NaAl5Ti2O12 (Pbam), temperature: 300, mass of: Na, mass: 2.0 by Boltzmann equation in r²SCAN, with Na's mass set to 2 => coherence fraction κC/(κP + κC) at 300 K from r2SCAN BTE calculations with one element's mass modified 7.30 %, four-phonon contribution to the total scattering rate of heat-carrying phonons at 300 K with one element's mass modified (BTE, r2SCAN) 4.7 %, mean free path above which phonons carry half of the heat at 300 K (Boltzmann transport equation, r²SCAN, altered mass for one element) 21.5 nm, lattice thermal conductivity along the a axis at 300 K from the Boltzmann transport equation in r2SCAN with the atomic mass of one element changed 7.22 W/mK, κl,b (300 K, BTE, r2SCAN, mass substitution on one element) 5.45 W/mK, c-axis lattice thermal conductivity at 300 K from the Boltzmann transport equation in r2SCAN with the atomic mass of one element altered 23.54 W/mK
Rb2SiAs2 (Ibam), temperature: 300, mass of: Rb, mass: 300.0 by Boltzmann equation in r²SCAN+rVV10, with Rb's mass set to 300 => coherence fraction κC/(κP + κC) at 300 K from r2SCAN BTE calculations with one element's mass modified 5.74 %, four-phonon contribution to the total scattering rate of heat-carrying phonons at 300 K with one element's mass modified (BTE, r2SCAN) 12.7 %, mean free path above which phonons carry half of the heat at 300 K (Boltzmann transport equation, r²SCAN, altered mass for one element) 13.1 nm, lattice thermal conductivity along the a axis at 300 K from the Boltzmann transport equation in r2SCAN with the atomic mass of one element changed 0.80 W/mK, κl,b (300 K, BTE, r2SCAN, mass substitution on one element) 0.59 W/mK, c-axis lattice thermal conductivity at 300 K from the Boltzmann transport equation in r2SCAN with the atomic mass of one element altered 2.61 W/mK
silver aluminum telluride (I-42d), temperature: 300, mass of: Ag, mass: 197.0 by Boltzmann equation in r²SCAN+rVV10, with Ag's mass set to 197 => coherence fraction κC/(κP + κC) at 300 K from r2SCAN BTE calculations with one element's mass modified 6.75 %, four-phonon contribution to the total scattering rate of heat-carrying phonons at 300 K with one element's mass modified (BTE, r2SCAN) 25.1 %, mean free path above which phonons carry half of the heat at 300 K (Boltzmann transport equation, r²SCAN, altered mass for one element) 49.0 nm, lattice thermal conductivity along the a axis at 300 K from the Boltzmann transport equation in r2SCAN with the atomic mass of one element changed 1.06 W/mK, κl,b (300 K, BTE, r2SCAN, mass substitution on one element) 1.06 W/mK, c-axis lattice thermal conductivity at 300 K from the Boltzmann transport equation in r2SCAN with the atomic mass of one element altered 0.96 W/mK
GaAlSi2Se2 (P-3m1), temperature: 300, mass of: Ga, mass: 130.0 by Boltzmann equation in r²SCAN+D4, with Ga's mass set to 130 => coherence fraction κC/(κP + κC) at 300 K from r2SCAN BTE calculations with one element's mass modified 0.52 %, four-phonon contribution to the total scattering rate of heat-carrying phonons at 300 K with one element's mass modified (BTE, r2SCAN) 7.8 %, mean free path above which phonons carry half of the heat at 300 K (Boltzmann transport equation, r²SCAN, altered mass for one element) 84.6 nm, lattice thermal conductivity along the a axis at 300 K from the Boltzmann transport equation in r2SCAN with the atomic mass of one element changed 25.92 W/mK, κl,b (300 K, BTE, r2SCAN, mass substitution on one element) 25.92 W/mK, c-axis lattice thermal conductivity at 300 K from the Boltzmann transport equation in r2SCAN with the atomic mass of one element altered 0.74 W/mK